Simulation summary

Crystal & Symmetry & Functional & Result \\
\hline
epsilon-V4Ag2O11 & - & SevenNet-0+D3(BJ) (machine-learned potential) & unit-cell volume (Z = 2) 418.5 Å³; volume per atom 12.31 Å³ \\
ScTaPb2 & Amm2 & GGA-PBEsol & unit-cell volume 177.8 Å³; number of atoms in the cell 8 \\
Zn6S3Se2Te & P3m1 & r²SCAN & volume of the unit cell (Z = 1) 264.7 Å³ \\
C12H12Cl2CuN4O10 & P-1 & r2SCAN+rVV10 & cell volume V (Z = 1) 422.7 Å³ \\